{"formula": "AcCH", "sg": "C2/m", "xc": "DFT-r2SCAN", "unit cell volume (12 atoms) [Å³]": 219.6}
{"formula": "Hf2TiNbGe2", "sg": "P-4m2", "xc": "DFT-r2SCAN", "unit cell volume [Å³]": 107.4, "number of atoms in the cell": 6, "volume per atom [Å³]": 17.90}
{"formula": "NaCaBN2", "sg": "I-4m2", "xc": "PET-OMAD-S (machine-learned potential)", "unit cell volume [Å³]": 175.0, "number of formula units Z": 2, "volume per atom [Å³]": 17.50}
{"formula": "cotunnite-type BaH2", "xc": "r²SCAN+rVV10", "unit cell volume (Z = 4) [Å³]": 217.8}